* Mg3BiN [Pm-3m], C on N's site, in the growth that favours it most: r²SCAN with HSE06 band edges defect formation enthalpy with the Fermi energy at midgap 0.78 eV
* Tb3CuSiSe7 [P63], F on Se's site, site 6c at 0.1 0.58 0.74, in the growth that favours it most: r²SCAN with HSE06 band edges defect formation enthalpy with the Fermi energy at midgap 1.41 eV
* wurtzite zinc telluride [No. 186], Al substituting for Zn, Δμ at the growth limit of lowest defect ΔHf: r²SCAN+rVV10 with HSE06 band edges defect formation enthalpy with the Fermi energy at midgap 0.40 eV
* sillimanite (Al2SiO5), F substituting for O, 4c site (0.0, 0.25, 0.52), most favorable growth conditions for this defect: r²SCAN with HSE06 band edges defect formation enthalpy with the Fermi energy at midgap 0.76 eV
* Nb2Se9 [No. 2], Cl substituting for Se, 2i site, fractional coordinates 0.23, 0.43, 0.09, growth regime where this defect forms most readily: r²SCAN+rVV10 with HSE06 band edges (remark: further charges may be stable) defect formation enthalpy with the Fermi energy at midgap 0.21 eV
* ordered Mg0.125Zn0.875O [No. 8], vacant Zn site, 2a site, fractional coordinates 0.09, 0, 0.67, growth limit where the defect forms most readily: r²SCAN with HSE06 band edges defect formation enthalpy with the Fermi energy at midgap 3.95 eV
* orthorhombic BiSbSe3 [Pnma], F on Se's site, site 4c at 0.37 0.25 0.56, in the growth that favours it most: r²SCAN+rVV10 with HSE06 band edges (remark: further charges may be stable) defect formation enthalpy with the Fermi energy at midgap 0.35 eV
* CaLu2O4 [No. 62], H interstitial, Δμ at the growth limit of lowest defect ΔHf: r²SCAN with HSE06 band edges (remark: further charges may be stable) defect formation enthalpy with the Fermi energy at midgap 0.99 eV
* La3YO6 [No. 206], vacant O site, Δμ at the growth limit of lowest defect ΔHf: r²SCAN with HSE06 band edges (remark: further charges may be stable) defect formation enthalpy with the Fermi energy at midgap -1.79 eV
* Ba3Zr2O7 [No. 139], F substituting for O, 4e site at (0, 0, 0.31), most favorable growth conditions for the defect: r²SCAN with HSE06 band edges (remark: further charges may be stable) defect formation enthalpy with the Fermi energy at midgap -1.29 eV
* CuPt-type In0.5Ga0.5P, C substituting for P, 3a site, fractional coordinates 0, 0, 0.62, growth limit where the defect forms most readily: r²SCAN with HSE06 band edges defect formation enthalpy with the Fermi energy at midgap 1.73 eV
* Y3CuGeSe7 [No. 173], Tb substituting for Y, Δμ at the growth limit of lowest defect ΔHf: r²SCAN with HSE06 band edges defect formation enthalpy with the Fermi energy at midgap 0.01 eV
* C2H5NaO6P2Zn [No. 14], Cl substituting for O, defect on 4e at 0.38, 0.54, 0.08, at the chemical potentials of the phases the host would decompose to: r²SCAN+rVV10 with HSE06 band edges defect formation enthalpy with the Fermi energy at midgap 1.63 eV
* wurtzite-stannite copper cadmium germanium sulfide [No. 31], vacant Cd site, Δμ at the growth limit of lowest defect ΔHf: r²SCAN with HSE06 band edges (remark: further charges may be stable) defect formation enthalpy with the Fermi energy at midgap 0.93 eV
* silver bismuth sulphide [No. 166], Ag-on-Bi antisite defect, Δμ at the growth limit of lowest defect ΔHf: r²SCAN with HSE06 band edges (remark: further charges may be stable) defect formation enthalpy with the Fermi energy at midgap 0.13 eV
* ordered Hg0.25Cd0.75Se [No. 31], Se-on-Hg antisite defect, Δμ at the growth limit of lowest defect ΔHf: r²SCAN+rVV10 with HSE06 band edges defect formation enthalpy with the Fermi energy at midgap 1.32 eV
* HgCd2SeS2 [No. 36], vacant Cd site, Δμ at the growth limit of lowest defect ΔHf: r²SCAN+rVV10 with HSE06 band edges defect formation enthalpy with the Fermi energy at midgap 1.86 eV
* LaBiCu2O2S2 [No. 99], Mg substituting for La, Δμ at the growth limit of lowest defect ΔHf: r²SCAN with HSE06 band edges defect formation enthalpy with the Fermi energy at midgap 0.58 eV
* Au(SeO3)Cl [No. 2], vacant Au site, 1a site at x = 0, y = 0, z = 0, in equilibrium with the competing phases the host would decompose into: r²SCAN+rVV10 with HSE06 band edges (remark: further charges may be stable) defect formation enthalpy with the Fermi energy at midgap 3.80 eV
* potassium monouranate [No. 139], vacant O site, 4e site at (0, 0, 0.15), most favorable growth conditions for the defect: r²SCAN with HSE06 band edges (remark: further charges may be stable) defect formation enthalpy with the Fermi energy at midgap 0.42 eV